Simulation summary

UZnF₆ (space group No. 12) by r²SCAN+U => principal component of the electric field gradient at the zinc site 0.133 ×10²¹ V/m², zinc electric field gradient (EFG) asymmetry parameter 0.07, abs(CQ) for Zn 0.393 MHz, highest NQR transition frequency for Zn 0.118 MHz
InPd₂Sc₃ (space group No. 123) by r²SCAN => principal component of the electric field gradient at the palladium site 2.11 ×10²¹ V/m², palladium electric field gradient (EFG) asymmetry parameter 0.00, abs(CQ) for Pd 33.7 MHz, highest NQR transition frequency for Pd 10.1 MHz, principal component of the electric field gradient at the indium site -7.41 ×10²¹ V/m², indium electric field gradient (EFG) asymmetry parameter 0.00
CuYBaSe₃ (space group No. 63) by r²SCAN+rVV10 => principal component of the electric field gradient at the barium site 1.65 ×10²¹ V/m², barium electric field gradient (EFG) asymmetry parameter 0.35, abs(CQ) for Ba 9.44 MHz, highest NQR transition frequency for Ba 4.82 MHz, principal component of the electric field gradient at the yttrium site 1.11 ×10²¹ V/m², yttrium electric field gradient (EFG) asymmetry parameter 0.43
TaTl₃SeS₃ (space group No. 160) by r²SCAN+rVV10 => principal component of the electric field gradient at the selenium site -2.64 ×10²¹ V/m², selenium electric field gradient (EFG) asymmetry parameter 0.00, principal component of the electric field gradient at the sulfur site -2.65 ×10²¹ V/m², sulfur electric field gradient (EFG) asymmetry parameter 0.46, abs(CQ) for S 4.44 MHz, highest NQR transition frequency for S 2.30 MHz
SnCrSe₃ (space group No. 148) by r²SCAN => principal component of the electric field gradient at the selenium site 10.6 ×10²¹ V/m², selenium electric field gradient (EFG) asymmetry parameter 0.82
Sn₃MgCa₂Te₆ (space group No. 12) by r²SCAN+rVV10 => principal component of the electric field gradient at the calcium site 0.30 ×10²¹ V/m², calcium electric field gradient (EFG) asymmetry parameter 0.42, abs(CQ) for Ca 0.293 MHz, highest NQR transition frequency for Ca 0.062 MHz, principal component of the electric field gradient at the magnesium site -0.58 ×10²¹ V/m², magnesium electric field gradient (EFG) asymmetry parameter 0.16
Al₅Pt₃Y (space group No. 62) by r²SCAN => principal component of the electric field gradient at the yttrium site -5.21 ×10²¹ V/m², yttrium electric field gradient (EFG) asymmetry parameter 0.14
In₂PtMg₆ (space group No. 189) by r²SCAN => principal component of the electric field gradient at the indium site 13.1 ×10²¹ V/m², indium electric field gradient (EFG) asymmetry parameter 0.00, abs(CQ) for In 244 MHz, highest NQR transition frequency for In 40.6 MHz